When ZrGa2-type TiAl2 is calculated with EAM (force field), the unit cell volume is 205.5 Å³ and the number of atoms in the cell is 12. We ran rVV10 on PbSi3C2Ge2 in P3m1, No. 156 and found that its unit cell volume is 137.4 Å³, its number of formula units Z is 1 and its volume per atom is 17.17 Å³. We ran r2SCAN+rVV10 on Mg2TeS in P3m1, No. 156 and found that its volume of the unit cell is 110.2 Å³, its number of formula units Z is 1 and its volume per atom is 27.54 Å³. We ran DFT-PBEsol on Al4N3As in R3m and found that its volume of the conventional unit cell (hexagonal axes, 24 atoms) is 311.9 Å³ and its volume per atom is 12.99 Å³. We ran DFT-PBEsol on Sn2SeSO10 in C2, No. 5 and found that its volume of the conventional unit cell is 387.4 Å³ and its number of formula units Z is 2. When Heusler Ni2NbGa is calculated with r2SCAN+rVV10, the cell volume V (16 atoms) is 207.0 Å³ and the volume per atom is 12.94 Å³. We ran DFT (LDA) on B1 ZnO and found that its unit cell volume (Z = 4) is 74.31 Å³ and its volume per atom is 9.288 Å³. We ran BEEF-vdW on BiSb5Te9 in P3m1, No. 156 and found that its conventional cell volume is 530.0 Å³, its number of formula units Z is 1 and its volume per atom is 35.33 Å³.